Computed values

compound; space group; functional; result
IBrCl2; P-1; rev-vdW-DF2; "unit cell volume (Z = 2) 254.4 Å³; volume per atom 31.80 Å³"
intermetallic Ti5Ir; Cmmm; r²SCAN; "unit cell volume (12 atoms) 194.6 Å³; volume per atom 16.22 Å³"
Ba5RhIn; C2/c; r²SCAN; "unit cell volume 1350 Å³; number of atoms in the cell 28; volume per atom 48.23 Å³"
Ba4MgIn; P4/mmm; GGA-PBEsol; "unit cell volume 270.4 Å³; number of atoms in the cell 6"
francium plutonium oxide FrPuO4; P4/mmm; r²SCAN; unit cell volume (6 atoms) 114.0 Å³
bismuth ruthenium oxide BiRu3O9; P3c1; r2SCAN+rVV10; "unit cell volume 318.0 Å³; number of formula units Z 2"
Ga2Cu2PdNiTi2; P-4m2; r²SCAN; unit cell volume (Z = 1) 107.8 Å³
KCdCO3F; P-6c2; r²SCAN; unit cell volume (Z = 2) 202.4 Å³
TaNb2Si6; C222; GGA-PBEsol; "unit cell volume (18 atoms) 258.4 Å³; volume per atom 14.35 Å³"
quartz-type GeO2; -; rigid-ion Morse (force field); unit cell volume (9 atoms) 149.6 Å³
niobium cobalt carbide Nb2Co21C6; Fm-3m; GGA-PBEsol; unit cell volume (116 atoms) 1080 Å³
Hg3ZnS2Se2; P3m1; Stillinger-Weber (force field); "unit cell volume 201.0 Å³; number of atoms in the cell 8"
intermetallic Ta2Zr3Al; R32; PET-OMat-S (machine-learned potential); "unit cell volume (hexagonal axes) 364.1 Å³; number of formula units Z 3"
osmium palladium arsenide OsPdAs4; Fdd2; r2SCAN+rVV10; unit cell volume (48 atoms) 857.3 Å³
indium chromium sulfide InCr5S8; C2/m; r²SCAN; "unit cell volume 516.0 Å³; number of formula units Z 2"
cesium mercury fluoride Cs2HgF4; I4/mmm; r2SCAN+rVV10; "unit cell volume 304.8 Å³; number of atoms in the cell 14"